Simulation summary

Formula, Symmetry, System, Method, Remark, Result
TaSn2PtSe8, #156, -, LDA, -, calculated band-gap energy 0.0 eV
Cd5ZnS2Te4, #8, biaxially strained by +3% in the (001) plane, PET-OMat-S (machine-learned potential), -, energy relative to the unstrained structure 12.56 meV/atom; half-trace of the in-plane stress tensor (compression negative) 2.072 GPa
BaNiO2, #63, -, r2SCAN+U with spin–orbit coupling, -, intrinsic σ/τ at 900 K 0.00035 ×10¹⁸ per Ω m s
MgZr2TiN, #123, -, r²SCAN, -, bare conduction-electron plasma energy Ep 2.83 eV; lowest plasmon frequency 15.48 eV; percentage of solar radiation absorbed by an opaque slab 46 %; daylight transmission at 10 nm thickness 25 %; bandwidth of hyperbolic dispersion 0.00 eV; avg. Im ε_inter for λ from 800 to 2500 nm 32
Ba2Sb4SiS10, #135, -, HSE, -, calculated smallest valence-to-conduction band separation at the same k-point 2.08 eV; calculated band-gap energy (incl. SOC) 2.06 eV; calculated minimum direct band gap with spin-orbit coupling 2.06 eV
CsCaP, P4/nmm, at 2 GPa, r²SCAN, without LO-TO splitting, highest optical phonon frequency at Γ 266 1/cm
BaCuGe3, I4mm, -, r²SCAN, -, bulk modulus 66 GPa
C7H5O2Cl, P21, -, r2SCAN+rVV10, -, bulk/shear modulus ratio 2.59; longitudinal sound velocity 3.54 km s⁻¹; transverse sound velocity 1.79 km s⁻¹; mean sound speed 2.00 km s⁻¹; T_Debye 274 K; κ_min 0.84 W/(m K)
ZnO, -, Zn vacancy, r²SCAN, -, trap level Et − Ev (0/+1) -0.18 eV; trap level Et − Ev (-1/0) 0.19 eV; trap level Et − Ev (-2/-1) 0.57 eV
sigma-phase Nb2Al, -, "neutral Nb vacancy, under Nb-rich conditions, 8j site with fractional coordinates 0.18, 0.18, 0.25", r²SCAN, -, E_f 2.9 eV
In0.667Sc5.333WO12, #148, random solid solution, HSE, -, calculated band-gap energy (incl. SOC) 4.57 eV; calculated smallest valence-to-conduction band separation at the same k-point 4.83 eV; calculated bowing parameter b of the energy gap 0.20 eV
K2SiAs2, #72, p-type carriers, r2SCAN with spin–orbit coupling, -, largest ratio of power factor to scattering time at room temperature 9.4 ×10¹⁰ W/(m K² s); largest ratio of power factor to scattering time at 600 K 21 ×10¹⁰ W/(m K² s); largest ratio of power factor to scattering time at 900 K 27 ×10¹⁰ W/(m K² s)
Mg6GeO8, #225, "O vacancy, on the 24e position, fractional coordinates 0.23, 0, 0", r2SCAN with HSE06 band edges, further charges may be stable, 300 K emission peak width (FWHM) for capture of a CBM electron by the +2 charge state 0.75 eV
NaBaP3O9, #19, -, PBE0, -, calculated band-gap energy 8.2 eV
güggenite (Cu2MgO3), -, (110) face, r²SCAN, "on (110), next to Cu", activation barrier Ea for dissociative adsorption of H2(g) calculated with the r2SCAN functional 0.306 eV; dissociation barrier of adsorbed H2 (r2SCAN) 0.42 eV; r²SCAN transition state energy for dissociative chemisorption of H2 0.31 eV
MgTe2O5, #60, "Cl-for-O substitution, 8d site (0.19, 0.21, 0.18)", r2SCAN with HSE06 band edges, -, emission linewidth at room temperature for hole capture by the -1 charge state 0.58 eV